First-principles data

## RuPt2Au (R-3m)
r²SCAN results
ρλ product along the least favorable axis: 9.90 ×10⁻¹⁶ Ω m²

## LaGeSi (Imma)
r²SCAN results
formation energy per atom: -0.72 eV/atom

## La4IrIn2 (C2/m)
r²SCAN results
DOS(EF) (with SOC): 1.01 per eV per atom

## HfSnS4 (P-3m1), (2,2) superlattice
rVV10 results
remark: doubtful
lattice thermal conductivity at room temperature, averaged over x, y and z: 6.987 W m⁻¹ K⁻¹
in-plane (⊥ c) lattice thermal conductivity at room temperature: 9.933 W m⁻¹ K⁻¹
lattice contribution to the c-axis thermal conductivity at room temperature: 1.094 W m⁻¹ K⁻¹
average κL at room temperature (isotopically pure): 7.087 W m⁻¹ K⁻¹